Computed values

Within r2SCAN+rVV10, Cu<sub>3</sub>CeRb<sub>2</sub>Te<sub>5</sub> [C2/m] is found to have a density of states at the Fermi energy including spin-orbit interaction of 0.34 per eV per atom.
Within r²SCAN, RuNb<sub>14</sub>Ta [P4/mmm] is found to have a density of states at the Fermi energy including spin-orbit interaction of 1.19 per eV per atom and a cohesion energy calculated with SO coupling of 6.48 eV/atom.
Au<sub>2</sub>PdTa [P2<sub>1</sub>/m] was studied in r²SCAN, where its density of states at the Fermi energy including spin-orbit interaction equals 0.49 per eV per atom.
Zn<sub>3</sub>AuBa [I4mm] was studied in r²SCAN, where its density of states at the Fermi energy including spin-orbit interaction equals 0.51 per eV per atom.